Calculated properties

| crystal | symmetry | system | theory | remark | result | experiment |
|---|---|---|---|---|---|---|
| YRu2P2 | I4/mmm | - | DFT (r2SCAN) | - | V/N 15.6 A^3/atom | - |
| TiMoSi₂ | - | (100)-oriented slab, thickness t ≈ 8 Å (ordered-cell indices), Ta substitution at the outermost Ti sites | PBE+rVV10L | - | theoretical bandgap energy 0.00 eV | - |
| tetragonal Th₂N₂Te | I4/mmm, tetragonal | - | r2SCAN+rVV10 | - | wavenumber of the softest optical phonon 67 1/cm; highest zone-centre phonon wavenumber with the longitudinal-optical (LO) correction 616 1/cm; total width of the hyperbolic bands 260 1/cm | - |
| cubic lithium oxide | Fm3̄m, cubic | under 2.5 GPa pressure | GW (G0W0 from PBE) | - | theoretical bandgap energy 7.50 eV | Li2O (Fm-3m) at ambient pressure: band gap = 8.0 eV (single crystal) |
| Y4Rh4Si7 | Pmma | - | DFT (r2SCAN) | - | V/N 18.0 A^3/atom | - |
| hexagonal ScHSe | P6̄m2, hexagonal | - | DFT (r2SCAN) | - | density 4.98 g cm⁻³; energy relative to competing phases -52 meV atom⁻¹; atomisation energy per atom 4.38 eV per atom | - |
| SrZn2P2 | P-3m1 | - | the RPA on formation and cohesion (on PBEsol's orbitals) | - | ΔEf^RPA -0.81 eV per atom; cohesive energy E_coh from ACFDT-RPA 2.88 eV per atom | - |
| trigonal EuGaSnH | P3m1, trigonal | - | DFT (r2SCAN) | the magnetic order is undecided | largest site-resolved magnetic moment 6.74 μ_B; Js 0.97 T; modulus of the electron spin polarization P(EF) 100 %; energy gain of the FM state over the most stable alternative spin configuration 3 meV per magnetic atom | - |
| rhombohedral NaSnP | R3m, rhombohedral | - | r2SCAN+rVV10 | - | V/N 25.6 A^3/atom | - |
| rhombohedral BaHgO₂ | R3̄m, rhombohedral | - | DFT (r2SCAN) | - | high-frequency dielectric constant ε∞ (r2SCAN) 3.42 | - |
| LiCoSe2 | R-3m | - | DFT (PBEsol) | without LO-TO splitting | highest phonon wavenumber at q = 0 (without LO–TO splitting) 271 1/cm | - |
| antiperovskite Y₃AlC | - | - | DFT (r2SCAN) | - | E_form -0.53 eV per atom | - |
| rhombohedral Ge₂RuI₆ | R3̄, rhombohedral | - | r2SCAN+rVV10 | - | E_form -0.20 eV per atom | - |
| orthorhombic YNi₅Si₃ | Cmcm, orthorhombic | - | DFT (r2SCAN) | - | density 6.43 g cm⁻³; energy relative to competing phases 26 meV atom⁻¹; atomisation energy per atom 5.29 eV per atom; N(EF) 0.45 per eV per atom | - |
| cubic ordered KTa₀.₅Nb₀.₅S₃ | Fm3̄m, cubic | - | revTPSS | doubtful: it includes the strain energy of another functional's geometry | E_form -0.97 eV per atom | - |
| tetragonal ordered CsMgI₂.₅Br₀.₅ | I4/mmm, tetragonal | - | rev-vdW-DF2 | - | density 4.48 g cm⁻³ | - |